DFT results

| Crystal | Symmetry | Case | Functional | Remark | Surface energy per unit area [J/m^2] |
|---|---|---|---|---|---|
| Nb3Ge | P42/n | (110) surface | DFT (r2SCAN) | - | 1.9 |
| Ge4C | C2/m | (110) surface, 10.8 Å film | BEEF-vdW | doubtful: it includes the strain energy of another functional's geometry | 0.8 |
| (111)-oriented CaLaMgO₆Ta surface | #7 | - | DFT (r2SCAN) | - | 1.4 |
| Zr2Co2Zn | P4/mbm | (210) surface | DFT (r2SCAN) | - | 1.9 |
| (110)-oriented Ge₃MoO₈ surface | #12 | - | DFT (r2SCAN) | - | 1.1 |
| MgInAl | P4/nmm | (100) surface, 7.7 Å film | HSE12s | doubtful: it includes the strain energy of another functional's geometry | 0.6 |
| lithium tantalate (LiTaO₃) | #62 | (001) surface | DFT (r2SCAN) | - | 1.0 |
| (21-30)-oriented Ca₃Na₅Pd surface | #189 | - | DFT (r2SCAN) | - | 0.3 |
| (111)-oriented Ge₈Ir₈Nb₃Ta₃V₂ surface | #81 | - | DFT (r2SCAN) | may be polar | 2.4 |
| (107)-oriented Bi₂N₂Th₃ surface | #139 | - | DFT (r2SCAN) | - | 0.8 |
| (010)-oriented In₁₂Mg₂PSn₁₀Te₂₃ surface | #44 | - | r2SCAN+rVV10 | - | 0.4 |
| (10-1)-oriented CaSc₂Te₄ surface | #10 | - | r2SCAN+rVV10 | may be polar | 0.6 |